In3AsTe3 [Cm] / r2SCAN+rVV10 / net moment per formula unit: 0.00 μB
AlCo₂Fe₂ [R3̄m, No. 166] / HISS / net moment per formula unit: 9.46 μB
SnMnBa [P4/nmm, No. 129] / DFT (r2SCAN) / net moment per formula unit: 0.00 μB
Mg₂SiO₄ [I4̄2d, No. 122] / DFT (r2SCAN) / net moment per formula unit: 0.00 μB
Gd₂Ba₃P₄S₁₆ [Pbcn, No. 60] / DFT-LDA (remark: in its own antiferromagnetic order) / net moment per formula unit: 0.00 μB
GaCr₈Ge₃C₄ [P6₃/mmc, No. 194] / DFT (r2SCAN) (remark: the magnetic order is undecided) / net moment per formula unit: 0.00 μB
Al₃Fe₂Ti₃ [P6̄2m, No. 189] / DFT (r2SCAN) / net moment per formula unit: 1.70 μB
NbAcRa₂O₆ [R3, No. 146] / r2SCANh / net moment per formula unit: 0.00 μB
AuZnCuSiSe₂S₂ [P2₁, No. 4] / DFT (r2SCAN) / net moment per formula unit: 0.00 μB
SnCe₂S₅ [Pbam, No. 55] / DFT (r2SCAN) / net moment per formula unit: 1.72 μB
Co₄Er₄BC₃ [Fmmm, No. 69] / DFT (PBEsol) (remark: another spin order may be lower) / net moment per formula unit: 13.26 μB
ZnCoZr₃ [Cmcm, No. 63] / DFT (r2SCAN) / net moment per formula unit: 1.19 μB
PbLiF₃ [R3c, No. 161] / DFT (r2SCAN) / net moment per formula unit: 0.00 μB
Ni₃Sb₄O₆F₆ [I4̄3m, No. 217] / PBE+U (remark: other calculations of this phase find no net moment) / net moment per formula unit: 1.99 μB
Sc₂Se₃ [C2/m, No. 12] / DFT (r2SCAN) / net moment per formula unit: 0.00 μB
Sc2Mg2Hf3Al13 [P4mm] / DFT (r2SCAN) / net moment per formula unit: 0.00 μB
MoTaO₄ [Pbcn, No. 60] / hybrid DFT (HSE06) / net moment per formula unit: 0.00 μB
In₅Mg₄Sc [P4/mmm, No. 123] / DFT (r2SCAN) / net moment per formula unit: 0.00 μB
Ti₂N₂IBr [Pmm2, No. 25] / DFT (r2SCAN) / net moment per formula unit: 0.00 μB
Mg3NiO4 [Pm-3m] / LDA+U (remark: not the ground state; doubtful) / net moment per formula unit: 2.0 μB
AgPt₅Fe₄ [P4/mmm, No. 123] / DFT (r2SCAN) / net moment per formula unit: 14.61 μB
Al₂In₂Ba [I4/mmm, No. 139] / r2SCAN+rVV10 / net moment per formula unit: 0.00 μB
InZn₅Eu₅ [P6̄m2, No. 187] / PBE+U (remark: another spin order may be lower) / net moment per formula unit: 36.50 μB
LuHI [R3̄m, No. 166] / r2SCAN+rVV10 / net moment per formula unit: 0.00 μB